compound, symmetry, theory, reflectance at a wavelength of 450 nm [%], reflectance at a wavelength of 550 nm [%], reflectance at a wavelength of 633 nm [%], reflectance at a wavelength of 650 nm [%]
ScHf2Zn2, Cmcm, r²SCAN, 54, 54, 54, 54
Y3S4, Cmmm, r²SCAN, 15, 10, 8, 7
YMnCo, Imma, r²SCAN, 54, 54, 59, 59
Ca2CuZn7, P-4m2, r²SCAN, 71, 83, 84, 84
La2Bi2O7, Fd-3m, r²SCAN, 17, 20, 15, 14
Ti2WRh9, R3m, r²SCAN, 71, 64, 60, 60
Sc4GeCAs, I4mm, r²SCAN, 40, 44, 42, 41
CeNi4Si, Cmmm, r²SCAN, 54, 60, 64, 65
Ca2Pt2ZnSn3, Cm, r²SCAN, 52, 49, 52, 52
TiPd2Cu, Pmmn, r²SCAN, 52, 56, 58, 58
Ca4PdAu3, Pmm2, r²SCAN, 45, 49, 55, 54
YZrZn3, Cmcm, r²SCAN, 38, 46, 57, 58
hexagonal Laves phase ScRu2, -, r²SCAN, 61, 64, 68, 69
CrMnCoGa, F-43m, r²SCAN, 45, 52, 46, 46
SrPd4In2Ga, R-3m, r²SCAN, 39, 57, 69, 70
Ta2Rh3Pt3, Pmmm, r²SCAN, 59, 61, 58, 57
Y12Cu5In, Immm, r²SCAN, 50, 52, 59, 60
BaLaPd2Zn2, P-3m1, r²SCAN, 41, 56, 63, 64
La5Rh2Pd2, Cmce, r²SCAN, 51, 53, 54, 55
Pd6CuZn2, P42/mnm, r²SCAN, 56, 59, 62, 62
LaCuAu4Al2, R-3m, r²SCAN, 52, 69, 70, 69
Pd6Zn5As, Immm, r²SCAN, 47, 56, 67, 70
LaMg10Pd2, Fmmm, r²SCAN, 61, 70, 72, 72
ScCuZn3, P21/m, r²SCAN, 46, 54, 61, 63